Calculated properties

r²SCAN predicts that HfFeSi2 (#71) has a logarithmic derivative of the magnetic moment with respect to volume of 4.81 and a K of 145 GPa.